DFT results

La2SI2 (No. 166) by rev-vdW-DF2 => calculated band gap of a free layer 0.00 eV